According to r2SCAN meta-GGA, amorphous SiO2/predominantly crystalline HfO2 with an oxide layer of 50% lead and 50% titanium (remark: a learned potential made the glass) has a Vth change of -0.456 V, an additional thickness of 2.782 Å and an excess energy per cation over the crystalline oxide of -0.296 eV.